Ti2CrPt in P4/mmm, (100) surface, terminated by 2 Ti, with CrPt beneath | r2SCAN | work function: 3.7 eV
YRh2B2C in I4/mmm, (101) surface, terminated by half a plane of Y, with Rh beneath | r2SCAN | work function: 3.2 eV
ScTa4C5 in R-3m, (10-11) surface, C-terminated, with Ta, C, C, Ta and Ta beneath | r2SCAN | work function: 5.4 eV
Ca2Pt2ZnAl in Ibam, (010) surface, ending in Ca over Pt | r2SCAN | work function: 2.4 eV
BaGaAl in P4/nmm, (100) surface, 8.9 Å thick film | rSCAN | work function: 2.8 eV
Ti3Zr2C2N3 in C2/m, (100) surface, 4.5 Å thick film | r2SCAN | work function: 4.1 eV
YRh4Ga2Al in R-3m, (10-11) surface, ending in half a plane of Ga over Rh | r2SCAN | work function: 3.5 eV
Fe2CoSb3 in P63/mmc, (11-22) surface | r2SCAN | work function: 4.6 eV